Computed values

formula  space group  system  functional  remark  E_surf [J/m²]
Cu2Se3Si(201)  Cc  -  DFT (r2SCAN)  perhaps lowered by a distortion  0.36
BiPSeSn(10-17)  R3m  -  DFT (r2SCAN)  -  0.33
Ag8C31N24S(-111)  P1  -  r2SCAN+D4  -  0.25
InLiMgMo3O12(001)  P-1  3 O termination above In  DFT (r2SCAN)  -  0.57
TiGeO4  P2/c  (110) surface  DFT (r2SCAN)  -  1.15
NiO6TeTi(110)  P42nm  -  DFT (r2SCAN)  -  1.06
scandium molybdenum oxide Sc2MoO6  P42/mnm  (001) face, 18.5 Å thick  r2SCAN+D3(BJ)-ATM  -  1.59
magnesium nickel oxide MgNi2O4  Fd-3m  (100) face  DFT (r2SCAN)  -  1.14
CsNaO16Sr12Tl6(01-13)  P3m1  -  r2SCAN+rVV10  -  0.48
C-type Er2O7Si2(111)  -  O termination above ErO  DFT (r2SCAN)  -  1.40
MnAl2Ge  Cmcm  (001) surface, 7.9 Å film  hybrid DFT (HSE06)  doubtful: it includes the strain energy of another functional's geometry  1.40
magnesium mercury zinc telluride MgHg2Zn2Te5  Imm2  (100) face, 6.7 Å thick  DFT (PBEsol)  -  0.28
thulium hafnium nitride Tm4HfN5  I4/m  (001) face  DFT (r2SCAN)  -  1.34
barium bismuth oxide Ba6Bi3O2  I4/mmm  (001) face  r2SCAN+rVV10  -  0.32
tungsten chromium silicide WCrSi4  P6422  (10-12) face, without spin polarization  DFT (r2SCAN)  -  2.10
BeGeAs2  I-42d  (114) surface  r2SCAN+rVV10  may be polar  1.18
rhenium oxide ReO3  P6/mmm  (10-10) face, 15.4 Å thick  DFT (r2SCAN)  -  1.08
L12 Rh3Ta(111)  -  17.8 Å thick  r2SCAN+D3(BJ)  -  3.17
AcAt3  P63/m  (0001) surface, 4.9 Å film  hybrid DFT (HSE06)  -  0.07
beta-NaFeO2-type MgN2Si(210)  -  -  DFT (r2SCAN)  may be polar  2.33
intermetallic BaPdIn2(010)  Cmcm  Ba termination above 2 In  DFT (r2SCAN)  -  0.58
intermetallic ZrIr(001)  Cmcm  4.3 Å thick  PET-MAD-S 1.6 (machine-learned potential)  -  2.01
intermetallic Sr2Rh(110)  Fm-3m  Sr2Rh termination above Sr2Rh  DFT (r2SCAN)  -  0.62
copper cadmium arsenide Cu3CdAs4  I-42m  (114) face  r2SCAN+rVV10  perhaps lowered by a distortion  0.21